First-principles data

## Ni3Y in contact with a-SiO2
r2SCAN with HSE06 band edges results
remark: a learned potential made the glass; doubtful
p-type Schottky barrier: 5.615 eV